cubic ordered Sr<sub>0.5</sub>Ca<sub>0.5</sub>Zr<sub>0.5</sub>Ti<sub>0.5</sub>O<sub>3</sub> (space group F-43m, #216) by r2SCAN => energy spacing of the two uppermost valence bands 0.00 eV
SrB2ZrS3O3 (space group P1) by r2SCAN => softest optical mode frequency at q = 0 (negative if unstable) 83.79 1/cm, mean electronic dielectric constant ε<sub>∞</sub> 4.614, n<sub>avg</sub> (long-wavelength limit, mean over directions) 2.148
orthorhombic Pt<sub>6</sub>Cu<sub>5</sub>Ga intermetallic (space group Immm, #71) by r2SCAN => per-atom electron population of the occupied Ga(4p) states 2.3, Ga 4p-band center vs. E<sub>F</sub> (occupied states) -4.73 eV
monoclinic KSi<sub>2</sub>O<sub>4</sub>(OH) (space group C2/m, #12) by r2SCAN => net magnetization 0.0 μB/atom
monoclinic La<sub>2</sub>Co<sub>2</sub>Al intermetallic (space group C2/c, #15) by r2SCAN (remark: metallic, and in good metals electrons carry most of the heat) => bulk-to-shear modulus ratio 3.32, longitudinal speed of sound 3.56 km s⁻¹, transverse speed of sound 1.65 km s⁻¹, mean sound speed 1.86 km s⁻¹, Debye temperature T<sub>D</sub> 201 K, κ<sub>L</sub>,min 0.50 W m⁻¹ K⁻¹
ordered Hf<sub>0.5</sub>Zr<sub>0.5</sub>O<sub>2</sub> (space group Pc, #7), pair made of a La atom occupying a Zr lattice site and a W atom occupying a Hf lattice site, long-range-ordered alloy by r2SCAN (remark: some electrons of La_Zr–W_Hf(-4) may be the host's own; some electrons of La_Zr–W_Hf(-5) may be the host's own; La_Zr–W_Hf(-5) may not be converged) => transition level (-4/-5) above E<sub>v</sub> 4.64 eV
tetragonal Ti<sub>2</sub>V<sub>2</sub>Ni intermetallic (space group I4/mmm, #139) by r2SCAN => formation energy from the elements -0.2 eV atom⁻¹
tetragonal AgLiCdSiS<sub>4</sub> (space group I-4, #82) by r2SCAN => formation energy from the elements -0.9 eV atom⁻¹
CdGaSbSe (space group R3m), -3% biaxial strain in the (0001) plane by PET-OMAD-S (machine-learned potential) => E<sub>strained</sub> − E<sub>unstrained</sub> 15.72 meV per atom, mean in-plane normal stress in the tension-positive convention -3.071 GPa
K3AsBr6 (space group P2_1/c, no. 14) by r²SCAN+rVV10 => As-site V<sub>zz</sub> 1.11 ×10²¹ V/m², As quadrupolar asymmetry parameter η<sub>Q</sub> 0.07, As quadrupolar coupling magnitude 8.35 MHz, highest As NQR frequency 4.18 MHz
tetragonal titanium molybdenum nitride TiMoN<sub>2</sub> (space group P4/mmm, #123) by r2SCAN => ρλ product along the least favorable axis 7.58 ×10⁻¹⁶ Ω m²
orthorhombic La<sub>3</sub>Y<sub>2</sub>Mg<sub>3</sub> intermetallic (space group Immm, #71) by r2SCAN => saturation magnetization 0.039 T, spin polarization ratio at the Fermi level 2 %
TiSnO4 (space group I-4m2) by r2SCAN => ε<sub>∞</sub> 4.83, vibrational part of the static dielectric constant 48.1, refr. index 2.20, double refraction 0.060, reflectivity below the band gap 0.140, electronic polarizability 10.1 Å³ per formula unit
cubic zirconium bismuth antimonide Zr<sub>6</sub>BiSb (space group Pm-3, #200) by r2SCAN => imaginary part of the interband dielectric function at 0.5 eV 74, imaginary part of the interband dielectric function at 0.75 eV 51, imaginary part of the interband dielectric function at 1 eV 27, imaginary part of the interband dielectric function at 1.25 eV 29, imaginary part of the interband dielectric function at 1.5 eV 21, imaginary part of the interband dielectric function at 2 eV 21
film of NbPd<sub>3</sub> (001) (I4/mmm) on NaCl (100) (Fm-3m) by r²SCAN+rVV10 (remark: this method failed a lab check: work of separation) => separation work 1.19 J/m^2
triclinic sodium copper rhodium fluoride Na<sub>2</sub>CuRhF<sub>8</sub> (space group P-1, #2) by HSE06 => magnitude of the largest Cu magnetic moment within atomic spheres 0.80 μ_B, magnitude of the largest Rh magnetic moment within atomic spheres 0.61 μ_B
CaCu5-type SrPt<sub>5</sub> by LDA => softest optical mode frequency at q = 0 (negative if unstable) 60.70 1/cm
rock-salt BaTe (space group Fm-3m, #225) by PBEsol => formation energy from the elements -1.8 eV atom⁻¹; vs measured: formation enthalpy = -269.6 kJ/mol
C40 TaSi2 (space group P6222) by r2SCAN => unscreened plasma energy ħω_pl 3.7 eV, square root of the mean-square Fermi velocity 0.50 ×10⁶ m/s, Fermi-level density of states g(E<sub>F</sub>) summed over spin 0.30 per eV per atom, electron-phonon coupling parameter λ<sub>ep</sub> 0.38, transport electron-phonon coupling constant 0.36, phonon energy at 50% of the integrated transport EPC strength λ<sub>tr</sub> 20 meV; vs measured: plasma energy = 3.45 eV (optical)
cubic Mg<sub>2</sub>ScAg intermetallic (space group F-43m, #216) by MACE-MPA-0 (machine-learned potential) (remark: without LO-TO splitting) => top zone-centre optical mode 247 1/cm
orthorhombic F (space group Fmmm, #69), at 1 GPa by LDA => V/N 11 Å³/atom
monoclinic vanadium arsenide VAs<sub>2</sub> (space group C2/m, #12), n-type conduction by r²SCAN + spin-orbit coupling (remark: The undoped crystal's own electrons and holes change the coefficient by 10 μV/K or more up to 10²⁰ per cm³ at 300 K, up to 10²¹ at 600 K and up to 10²¹ at 900 K, and the second set's often at heavier doping and lower temperature too. Those values hang on the overlap, and on giving electrons and holes the same relaxation time. r2SCAN can close a real gap. HSE06 gives these bands no gap) => (S²σ/τ)_max at T = 300 K 6.8 ×10¹⁰ W/(m K² s), (S²σ/τ)_max at T = 600 K 13 ×10¹⁰ W/(m K² s), (S²σ/τ)_max at T = 900 K 12 ×10¹⁰ W/(m K² s)
orthorhombic strontium tin sulfide Sr<sub>2</sub>SnS<sub>4</sub> (space group Ama2, #40) by r²SCAN and r²SCAN+rVV10 (remark: signs depend on the cell's orientation) => electro-optic coefficient r<sub>42</sub> 2.99 pm/V, electro-optic coefficient r<sub>23</sub> 2.42 pm/V, electro-optic coefficient r<sub>13</sub> -2.35 pm/V, electro-optic coefficient r<sub>33</sub> 2.02 pm/V, electro-optic coefficient r<sub>51</sub> -1.72 pm/V
tetragonal strontium copper antimonide SrCu<sub>4</sub>Sb<sub>2</sub> (space group P4<sub>2</sub>/mnm, #136) by r2SCAN => imaginary part of the interband dielectric function at 3 eV 12, imaginary part of the interband dielectric function at 5 eV 7.1